Calculated properties

r2SCAN + SOC run on Ca6HfS8 in Fm-3m, conduction-band electrons finished: Seebeck coefficient S at T = 600 K and doping concentration 1e+18 cm⁻³ = -626 μV/K, Seebeck coefficient S at T = 600 K and doping concentration 1e+19 cm⁻³ = -429 μV/K, Seebeck coefficient S at T = 600 K and doping concentration 1e+20 cm⁻³ = -239 μV/K, Seebeck coefficient S at T = 600 K and doping concentration 1e+21 cm⁻³ = -89 μV/K
r2SCAN + SOC run on NbRhSi in Pnma, conduction-band electrons (remark: The undoped crystal's own electrons and holes change the coefficient by 10 μV/K or more up to 10²¹ per cm³ at 300 K, up to 10²¹ at 600 K and up to 10²¹ at 900 K, and the second set's often at heavier doping and lower temperature too. Those values, of which some even have their sign reversed, hang on the overlap, and on giving electrons and holes the same relaxation time. HSE06 gives these bands no gap) finished: Seebeck coefficient S at T = 600 K and doping concentration 1e+18 cm⁻³ = 10 μV/K, Seebeck coefficient S at T = 600 K and doping concentration 1e+19 cm⁻³ = 10 μV/K, Seebeck coefficient S at T = 600 K and doping concentration 1e+20 cm⁻³ = 8 μV/K, Seebeck coefficient S at T = 600 K and doping concentration 1e+21 cm⁻³ = -8 μV/K